We ran HSE06+D3(BJ) on TiTeHBr in R3m and found that its unit-cell volume (hexagonal axes) is 208.3 Å³ and its number of atoms in the cell is 12.